Computed values

| Formula | Space group | Functional | Result |
|---|---|---|---|
| In10Ca3Sb2Te | P4/mmm, #123 | r2SCAN meta-GGA | width of the photon-energy range with indefinite permittivity 0.00 eV; metric chroma (C*) 1; L* value 90; CIE a* 0.00; CIE b* 1; smallest eigenvalue of the plasma frequency tensor 1.89 eV |
| AlPtP | F-43m, #216 | r2SCAN meta-GGA | width of the photon-energy range with indefinite permittivity 0.00 eV; metric chroma (C*) 4; L* value 64; CIE a* 0.00; CIE b* -4; smallest eigenvalue of the plasma frequency tensor 3.70 eV |
| ThAsPo2 | Cmcm, #63 | r2SCAN+rVV10 | width of the photon-energy range with indefinite permittivity 1.45 eV; metric chroma (C*) 2; L* value 74; CIE a* 1; CIE b* -2; smallest eigenvalue of the plasma frequency tensor 0.73 eV |
| Au5Rb | P6/mmm, #191 | r2SCAN meta-GGA | width of the photon-energy range with indefinite permittivity 0.31 eV; metric chroma (C*) 7; L* value 78; CIE a* -5; CIE b* 5; smallest eigenvalue of the plasma frequency tensor 4.60 eV |
| AgTeS | P213 | r2SCAN meta-GGA | width of the photon-energy range with indefinite permittivity 0.00 eV; metric chroma (C*) 10; L* value 61; CIE a* -10; CIE b* 0.00; smallest eigenvalue of the plasma frequency tensor 3.50 eV |
| Bi3Te2S | P-3m1, #164 | r2SCAN+rVV10 | width of the photon-energy range with indefinite permittivity 0.00 eV; metric chroma (C*) 5; L* value 83; CIE a* 0.00; CIE b* -5; flat-surface solar absorptance 43 % |
| Au4Sr5Te3 | P-3m1, #164 | r2SCAN+rVV10 | width of the photon-energy range with indefinite permittivity 0.19 eV; metric chroma (C*) 17; L* value 63; CIE a* 8; CIE b* 14; smallest eigenvalue of the plasma frequency tensor 0.91 eV |
| Ta4O5 | Cmmm | r2SCAN+rVV10 | width of the photon-energy range with indefinite permittivity 0.00 eV; metric chroma (C*) 4; L* value 69; CIE a* 1; CIE b* -4; smallest eigenvalue of the plasma frequency tensor 2.67 eV |
| PtLi2Si | P63/mmc, #194 | r2SCAN meta-GGA | width of the photon-energy range with indefinite permittivity 0.99 eV; metric chroma (C*) 6; L* value 80; CIE a* -5; CIE b* 4; smallest eigenvalue of the plasma frequency tensor 4.11 eV |
| ZnCaSi | P63/mmc, #194 | r2SCAN meta-GGA | width of the photon-energy range with indefinite permittivity 0.00 eV; metric chroma (C*) 13; L* value 80; CIE a* -4; CIE b* 12; smallest eigenvalue of the plasma frequency tensor 1.21 eV |
| BiMgAcAs | I4/mmm, #139 | r2SCAN+rVV10 | width of the photon-energy range with indefinite permittivity 0.00 eV; metric chroma (C*) 8; L* value 68; CIE a* 8; CIE b* 0.00; smallest eigenvalue of the plasma frequency tensor 1.69 eV |
| Ta3SeS5 | P31m, #157 | r2SCAN+rVV10 | width of the photon-energy range with indefinite permittivity 0.29 eV; metric chroma (C*) 24; L* value 71; CIE a* -1; CIE b* 24; smallest eigenvalue of the plasma frequency tensor 1.75 eV |
| Cs2Au | I4/mmm | r2SCAN+rVV10 | width of the photon-energy range with indefinite permittivity 0.00 eV; metric chroma (C*) 35; L* value 26; CIE a* 32; CIE b* -15; smallest eigenvalue of the plasma frequency tensor 1.79 eV |
| NiLi2Ge3 | P63/mmc, #194 | r2SCAN meta-GGA | width of the photon-energy range with indefinite permittivity 0.00 eV; metric chroma (C*) 3; L* value 84; CIE a* 0.00; CIE b* 3; smallest eigenvalue of the plasma frequency tensor 3.84 eV |
| ScPtZn | Pnma | r2SCAN meta-GGA | width of the photon-energy range with indefinite permittivity 0.00 eV; metric chroma (C*) 4; L* value 79; CIE a* -1; CIE b* 4; smallest eigenvalue of the plasma frequency tensor 2.70 eV |
| Cu4SrAs2 | R-3m, #166 | r2SCAN meta-GGA | width of the photon-energy range with indefinite permittivity 0.00 eV; metric chroma (C*) 5; L* value 75; CIE a* -2; CIE b* 4; smallest eigenvalue of the plasma frequency tensor 2.64 eV |
| Heusler AlHfCu2 | - | r2SCAN meta-GGA | width of the photon-energy range with indefinite permittivity 0.00 eV; metric chroma (C*) 15; L* value 75; CIE a* 2; CIE b* 15; smallest eigenvalue of the plasma frequency tensor 5.82 eV |
| Zr2MgTe | Fm-3m, #225 | r2SCAN+rVV10 | width of the photon-energy range with indefinite permittivity 0.00 eV; metric chroma (C*) 4; L* value 86; CIE a* 4; CIE b* -1; smallest eigenvalue of the plasma frequency tensor 4.15 eV |
| Ga2RhLi | Fm-3m, #225 | r2SCAN meta-GGA | width of the photon-energy range with indefinite permittivity 0.00 eV; metric chroma (C*) 7; L* value 69; CIE a* 6; CIE b* -3; smallest eigenvalue of the plasma frequency tensor 7.58 eV |
| AlB2-type CrB2 | - | r2SCAN meta-GGA | width of the photon-energy range with indefinite permittivity 0.00 eV; metric chroma (C*) 5; L* value 77; CIE a* 2; CIE b* 4; smallest eigenvalue of the plasma frequency tensor 3.70 eV |
| Al5Cu12Ca2 | R-3m, #166 | r2SCAN meta-GGA | width of the photon-energy range with indefinite permittivity 0.00 eV; metric chroma (C*) 11; L* value 88; CIE a* 1; CIE b* 11; smallest eigenvalue of the plasma frequency tensor 4.15 eV |
| InMgLi2 | Fm-3m, #225 | r2SCAN meta-GGA | width of the photon-energy range with indefinite permittivity 0.00 eV; L* value 87; smallest eigenvalue of the plasma frequency tensor 6.72 eV |
| PdTe4Se3 | R-3m, #166 | r2SCAN+rVV10 | width of the photon-energy range with indefinite permittivity 0.00 eV; metric chroma (C*) 1; L* value 94; CIE a* -1; CIE b* 1; smallest eigenvalue of the plasma frequency tensor 6.40 eV |
| Mg2Sr | Fd-3m, #227 | r2SCAN meta-GGA | width of the photon-energy range with indefinite permittivity 0.00 eV; metric chroma (C*) 22; L* value 90; CIE a* -3; CIE b* 22; smallest eigenvalue of the plasma frequency tensor 4.45 eV |